First-principles data

| Formula | Symmetry | System | Method | Result |
|---|---|---|---|---|
| rhombohedral TlLu(SO4)2 | R-3, rhombohedral | gap: HSE06, wavelength: 589, thickness: 500 | an independent-particle absorption spectrum with spin-orbit coupling (PBE, with HSE06's shift) | computed height of the onset of absorption above the band gap with spin-orbit coupling 0.61 eV; spread of the onset of absorption between polarisations with spin-orbit coupling 0.03 eV; absorption coefficient at 589 nm with spin-orbit coupling 0.00 per μm; limiting solar efficiency of a film 500 nm thick with spin-orbit coupling 0.0 %; refractive index at 589 nm with spin-orbit coupling 1.79; birefringence at 589 nm with spin-orbit coupling 0.001 |
| monoclinic K3CuAu2As2 | C2/m, monoclinic | gap: HSE06, wavelength: 589, thickness: 500 | an independent-particle absorption spectrum with spin-orbit coupling (r2SCAN, with HSE06's shift) | computed height of the onset of absorption above the band gap with spin-orbit coupling 0.03 eV; refractive index at 589 nm with spin-orbit coupling 3.76; birefringence at 589 nm with spin-orbit coupling 1.305 |